Calculated properties

Q: What does DFT-PBE give for SbGa4PAs4 (space group Cm)?
A: The cell volume is 499.6 Å³ and the number of formula units Z is 2.

Task: estimate the r2SCAN+rVV10 result for CsCu8 (space group P-3m1, No. 164).
Answer: cell volume 567.3 Å³ and number of formula units Z 3

Task: estimate the r2SCAN+U+rVV10 result for Na2CuHgCl6 (space group P1, No. 1).
Answer: cell volume (10 atoms) 237.0 Å³

Task: estimate the r2SCAN+rVV10 result for CuP4Se4I (space group Cmce, No. 64).
Answer: cell volume (Z = 8) 2182 Å³

Q: What does CHGNet 0.3.0 (machine-learned potential) give for ErP (space group Fm-3m, No. 225) (remark: not the ground state)?
A: The cell volume is 176.7 Å³, the number of atoms in the cell is 8 and the volume per atom is 22.08 Å³.

Task: estimate the MS-B86bl result for Ru3Al5 (space group P4mm, No. 99).
Answer: cell volume (Z = 1) 119.0 Å³ and volume per atom 14.88 Å³

Q: What does DFT-PBEsol give for mu-Nb6Co7?
A: The cell volume (hexagonal axes) is 516.0 Å³, the number of formula units Z is 3 and the volume per atom is 13.23 Å³.

Q: What does TM give for W2IrNi (space group Pmmm, No. 47)?
A: The cell volume (Z = 1) is 56.17 Å³.

Q: What does DFT-PBE give for BaCaZr2O6 (space group P4/mmm, No. 123)?
A: The cell volume (10 atoms) is 146.8 Å³ and the volume per atom is 14.68 Å³.

Q: What does DFT-r2SCAN give for TaSi2 (space group Cmcm, No. 63)?
A: The cell volume (Z = 4) is 179.0 Å³.

Task: estimate the PET-MAD-S 1.6 (machine-learned potential) result for MgCu7S6Se2 (space group P3m1, No. 156).
Answer: cell volume (Z = 1) 296.4 Å³

Task: estimate the HSE12s result for kesterite Cu2ZnGeS4.
Answer: cell volume 304.4 Å³ and number of atoms in the cell 16